Task: estimate the LDA result for UNiSb (P63/mmc) (remark: doubtful: this method may have relaxed the cell to another structure than the given one).
Answer: volume per atom 17.6 Å³/atom

Q: What does r2SCAN and r2SCAN+rVV10 give for CaB2N2H10 (C2) (remark: signs depend on the cell's orientation)?
A: The ionic Pockels tensor component r22^ion is -0.96 pm/V, the ionic Pockels tensor component r61^ion is -0.51 pm/V, the ionic Pockels tensor component r12^ion is 0.45 pm/V, the ionic Pockels tensor component r63^ion is 0.28 pm/V, the ionic Pockels tensor component r41^ion is 0.14 pm/V and the ionic Pockels tensor component r43^ion is 0.05 pm/V.